The (132) surface of Ti3Ru6AlSi2 in Immm was studied in r2SCAN meta-GGA, where its electron work function equals 4.4 eV. Ge2IrLaY in C2/m was studied in r2SCAN meta-GGA, where its σ_abs/V for a small spherical nanoparticle in water at λ = 400–700 nm equals 16 μm²/μm³ and its σ_abs/V for a small spherical nanoparticle in water at λ = 700–1350 nm equals 7.0 μm²/μm³. Fe2Mn5 in C2/c was studied in HSE06 hybrid DFT, where its near-Fermi-level density of states (DOS, window half-width ≈ 0.4 eV) equals 0.772 states/eV per atom. C(111) [Fd-3m] grown on ZnSiO3(100) [C2/c] was studied in r2SCAN+rVV10, where its shortest nearest-neighbour distance across the interface equals 1.42 Å. Cu2Pt7 in P-31m was studied in r2SCAN meta-GGA, where its ε2 at 3 eV excluding the intraband (Drude) term equals 10 and its ε2 at 5 eV excluding the intraband (Drude) term equals 4.8. Within r2SCAN with HSE06 band edges, La_Mg in LaMg2N4Nb in Pmn21 (growth conditions giving the lowest defect formation energy) (remark: further charges may be stable) is found to have an energy of formation for net charge +1 with the electron chemical potential at the VBM of -1.60 eV. Zn vacancy in MgZnSe2 in I-42d was studied in r2SCAN+rVV10 with HSE06 band edges (remark: further charges may be stable), where its no. of unpaired e⁻ (charge +2) equals 0.00, its no. of unpaired e⁻ (charge -1) equals 1 and its no. of unpaired e⁻ (charge -2) equals 0.00. When MgSiO3 (perovskite (orthorhombic), Pnma) is measured, the bulk modulus is 246.4 GPa (298 K, adiabatic). Within r2SCAN meta-GGA, magnesium metasilicate in P21/c is found to have a bulk modulus of 78 GPa. S8Sn3Ti in P2/m was studied in r2SCAN+rVV10, where its electron effective mass equals 0.74 m_e. BaGeO6Te in P-6c2 was studied in r2SCAN meta-GGA, where its calculated minimum direct energy gap equals 4.15 eV and its calculated band-gap energy (incl. SOC) equals 3.87 eV. Within r2SCAN meta-GGA, AgCrO4 in P21/c is found to have a formation energy per atom of -1.2 eV per atom. Cu6Eu2P5 in I4/mmm was studied in r2SCAN meta-GGA (remark: without LO-TO splitting), where its highest-frequency Γ mode without LO–TO splitting equals 363 cm^-1.